Computed values

Calculations on AgZnGaSe₃ (Cm, No. 8) (uniaxially strained by +1.5% along [010]) with HSEsol yield a calculated band gap of 0.95 eV. Calculations on BaSrScGaO₅ (Cc, No. 9) (temperature: 300) with HSE06 yield a largest eigenvalue of the HSE06 κ_l tensor at 300 K of 2.70 W/m·K, an average lattice thermal conductivity without isotope scattering at 300 K from the Boltzmann transport equation using HSE06 of 2.43 W/m·K, a four-phonon scattering fraction for heat-carrying phonons at 300 K (BTE, HSE06) of 9.5 %, a MFP below which phonons contribute 50% of κ_lat at 300 K (HSE06, BTE) of 34.3 nm, a lattice thermal conductivity κ_a at 300 K (Boltzmann transport, HSE06 hybrid functional) of 2.02 W/m·K and a bb component of the lattice thermal conductivity tensor at 300 K (BTE with HSE06 force constants) of 2.56 W/m·K. Calculations on electrons in the conduction band of NaLiS (P4/nmm, No. 129) with r²SCAN + SOC yield a S at carrier concentration 1e+18 cm⁻³ and T = 900 K of -502 uV/K, a S at carrier concentration 1e+19 cm⁻³ and T = 900 K of -307 uV/K and a S at carrier concentration 1e+20 cm⁻³ and T = 900 K of -135 uV/K. With HLE16, we obtain for Na₂GeBr₂Cl₂ (Cmmm, No. 65) (remark: doubtful) an ε_∞ (isotropic average) of 2.954 and a static refractive index n(0) averaged over directions of 1.719.